DFT results

AgMnTe2 in Ibam, orthorhombic
functional: r²SCAN+rVV10
net magnetisation M of the isolated layer: 4 μB per formula unit
out-of-plane distance between a layer's outermost nuclei: 3.56 Å
bulk interlayer spacing: 5.99 Å
closest atomic contact between neighboring layers: 3.92 Å

La4N4Zr in R-3m, rhombohedral
functional: r²SCAN+rVV10
net magnetisation M of the isolated layer: 1.38 μB per formula unit
out-of-plane distance between a layer's outermost nuclei: 11.81 Å
lattice strain on going from bulk to free-standing monolayer: -0.6 %
bulk interlayer spacing: 15.71 Å
closest atomic contact between neighboring layers: 4.46 Å